Simulation summary

formula; space group; theory; result
Al₄CoTi; Amm2; MACE-MPA-0 (machine-learned potential); unit cell volume (12 atoms) 174.8 Å³
AlHg₂NaS₄; I4̄2m; OFR2; "unit cell volume 382.6 Å³; number of formula units Z 2"